DFT results

hexagonal BaAgSb (barium silver antimonide) (#194)
functional: r2SCAN+rVV10, harmonic
lowest optical phonon at Γ (negative if imaginary) by r2SCAN: 58 cm⁻¹
highest phonon at Γ without the LO shift by r2SCAN: 147 cm⁻¹
lowest phonon among the waves that double the cell (negative if imaginary) by r2SCAN: 35 cm⁻¹
most imaginary phonon (negative, or 0 if there is none) by r2SCAN: 0 cm⁻¹
top of the phonon spectrum by r2SCAN: 161 cm⁻¹
mean phonon frequency by r2SCAN: 91 cm⁻¹

tetragonal intermetallic La2Cu5Ga3 (#99)
functional: DFT-r2SCAN
volume: 18.1 Å³/atom

monoclinic HgLi2S3SeSi (#8)
functional: MACE-MPA-0 (machine-learned potential)
remark: without LO-TO splitting
highest zone-center phonon: 485 cm-1

rhombohedral Fr2NaAl3F12 (francium sodium aluminum fluoride) (#166)
functional: DFT-r2SCAN
field gradient Vzz (Fr): -2.76 ×10²¹ V/m²
field gradient's asymmetry (Fr): 0.00
field gradient Vzz (Na): -0.169 ×10²¹ V/m²
field gradient's asymmetry (Na): 0.00
quadrupole coupling size (Na): 0.425 MHz
highest NQR line (Na): 0.212 MHz

tetragonal RaSr3Ti4O12 (radium strontium titanium oxide) (#123)
functional: DFT-r2SCAN
electrons per atom (filled shells, Ti 3d): 2.0
band centre from the valence band top (filled shells, Ti 3d): -3.24 eV
electrons per atom (filled shells, O 2p): 5.1
band centre from the valence band top (filled shells, O 2p): -2.19 eV

tetragonal UPd2Si2 (uranium palladium silicide) (#139)
functional: DFT-r2SCAN
formation energy: -0.74 eV/atom

monoclinic Ga4Al3N7 (gallium aluminum nitride) (#8)
functional: evGW0@PBEsol
theoretical widest gap near the Fermi level: 4.201 eV
theoretical gap between filled and empty levels: 4.201 eV

C6H12MnO14P2 (P-1)
functional: r2SCAN+U+rVV10
elastic constant (C44): 12.6 GPa
elastic constant (C55): 28.6 GPa
elastic constant (C66): 17.7 GPa
elastic constant (C14): -1.3 GPa
elastic constant (C15): -11.2 GPa
elastic constant (C16): -0.3 GPa

trigonal CsYCdI6 (cesium yttrium cadmium iodide) (#149)
functional: DFT-PBEsol
formation energy: -1.36 eV/atom

triclinic C6H18FeHgN4S5Sb2 (#2)
functional: r2SCAN+rVV10
mean Bader basin volume (N): 11.8 Å³
mean Bader basin volume (H): 5.4 Å³
mean Bader basin volume (Hg): 24.3 Å³
mean Bader basin volume (Fe): 11.8 Å³
mean Bader basin volume (Sb): 25.9 Å³
mean Bader basin volume (C): 7.6 Å³

orthorhombic AsGeS (#52), temperature: 300 K
functional: r2SCAN+rVV10
lattice thermal conductivity: 5.5 W/(m K)
isotopically pure lattice thermal conductivity: 5.6 W/(m K)
lattice thermal conductivity in 100 nm grains: 2.9 W/(m K)
lattice thermal diffusivity: 3.5 mm²/s
isochoric heat capacity: 1.56 MJ/(m³ K)
heat capacity weighted anharmonic linewidth percent of frequency: 0.78

monoclinic Ti2VO5 (titanium vanadium oxide) (#15)
functional: r2SCAN+U
mean Bader basin volume (Ti): 7.1 Å³
mean Bader basin volume (V): 9.2 Å³
mean Bader basin volume (O): 12.4 Å³

tetragonal intermetallic Ag12InAl3 (#123)
functional: DFT-r2SCAN
wavelength (dip in reflectance): 690 nm
reflectance (dip in reflectance): 77 %

tetragonal intermetallic Ti8PdCu3 (#123)
functional: DFT-r2SCAN
remark: metallic, and in good metals electrons carry most of the heat
bulk over shear modulus: 2.31
longitudinal sound speed: 5.98 km/s
transverse sound speed: 3.14 km/s
mean sound speed: 3.51 km/s
Debye temperature: 420 K
minimum lattice thermal conductivity: 1.1 W/(m K)

monoclinic intermetallic RuCo2Ni2 (#12)
functional: optPBE-vdW
magnetic moment: 0.76 μB/atom

HfZrO4 (hafnium zirconium oxide) (#115)
functional: GW (G₀W₀@r2SCAN)
theoretical band gap: 6.38 eV